r2SCAN run on monoclinic VNi₆Pt₂ (space group C2/m, No. 12) finished: states at the Fermi level = 0.90 per eV per atom